orthorhombic W2CSi [Pmm2]; rMS-RPBEl; cell volume 52.25 Å³; number of atoms in the cell 4; volume per atom 13.06 Å³
MgZrPd2 [Fm-3m]; LAK; cell volume 290.6 Å³; number of atoms in the cell 16
trigonal PbSi5C4Ge2 [P3m1]; GFN1-xTB (tight binding); cell volume (Z = 1) 195.8 Å³
K2GaH5 [P4/mmm]; LDA; cell volume 111.9 Å³; number of formula units Z 1
hexagonal Ga3PAs2 [P6_3mc]; GFN1-xTB (tight binding); cell volume (Z = 2) 281.4 Å³
MnNi5 [P-62m]; r2SCAN; cell volume 65.96 Å³; number of formula units Z 1
rhombohedral Ru2Be17 [R-3m]; r2SCAN; cell volume (hexagonal axes, Z = 3) 489.6 Å³
orthorhombic Nb2P2SeS [Imm2]; PBEsol; cell volume (12 atoms) 197.4 Å³; volume per atom 16.45 Å³
cubic LuPd3 [Pm-3m]; BLYP; cell volume 72.24 Å³; number of atoms in the cell 4
tetragonal GeSb2S4 [I-4m2]; PET-MAD-S 1.6 (machine-learned potential); cell volume (14 atoms) 325.1 Å³
trigonal WReS2Se2 [P3m1]; PBE+D3(BJ); cell volume 217.7 Å³; number of formula units Z 2
tetragonal CaRh2GaGe [I4mm]; optB86b-vdW; cell volume (10 atoms) 180.3 Å³
trigonal Sc3AgZn8 [P3m1]; r2SCAN; cell volume (12 atoms) 193.0 Å³; volume per atom 16.08 Å³
Cr4GaB2C [P63/mmc]; PBE; cell volume (16 atoms) 161.6 Å³
orthorhombic Ta4C3N [Fmm2]; PBEsol; cell volume 355.7 Å³; number of formula units Z 4
cubic LaLi [Pm-3m]; PBEsol; cell volume (2 atoms) 55.33 Å³; volume per atom 27.67 Å³
RbAs [P3121]; HSEsol; cell volume 212.9 Å³; number of atoms in the cell 6; volume per atom 35.48 Å³
tetragonal Ti4RhAu [P4/mmm]; r2SCAN; cell volume (Z = 1) 96.75 Å³; volume per atom 16.13 Å³
rhombohedral Zn2InSc3O8 [R-3m]; r2SCAN; cell volume (hexagonal axes) 511.2 Å³; number of formula units Z 3; volume per atom 12.17 Å³
Sn8S4SeTe3 [C2/m]; r2SCAN; cell volume (32 atoms) 883.3 Å³
orthorhombic CdZnHg2STe3 [Amm2]; PBEsol; cell volume 484.0 Å³; number of atoms in the cell 16
LuHf3N5 [Cm]; r²SCAN+rVV10; cell volume (Z = 2) 238.7 Å³
monoclinic Sb4SeTe5 [C2/m]; LDA; cell volume 600.4 Å³; number of atoms in the cell 20; volume per atom 30.02 Å³
tetragonal NaLiGa2Te4 [I-4]; HSE06; cell volume 518.4 Å³; number of formula units Z 2
trigonal Cd2SeS [P3m1]; r²SCAN+rVV10; cell volume 106.7 Å³; number of formula units Z 1
tetragonal HfZrTi2Pd4Cu4Zn4 [I-42m]; r2SCAN; cell volume 472.7 Å³; number of formula units Z 2
tetragonal BaBeSe2 [I-42d]; r²SCANh; cell volume 402.4 Å³; number of atoms in the cell 16
tetragonal PtPd2Si2 [P4/mbm]; r2SCAN; cell volume (10 atoms) 143.1 Å³
TiSnSe4 [P-3m1]; rVV10; cell volume 149.5 Å³; number of atoms in the cell 6
trigonal VRu2HfN4 [P3m1]; r2SCAN; cell volume (Z = 1) 82.07 Å³
CsCl-type MgPd [Pm-3m]; r2SCAN; cell volume 31.55 Å³; number of atoms in the cell 2
MgZrAu2Zn2 [P-3m1]; r2SCAN; cell volume (6 atoms) 105.5 Å³; volume per atom 17.58 Å³